Calculated properties

With r2SCAN+rVV10, we obtain for Cs2Cd2Te3 (C2/c) (temperature: 300) a lattice thermal conductivity κ<sub>L</sub> in the c direction at room temperature from the phonon BTE with the r2SCAN functional of 0.42 W/mK.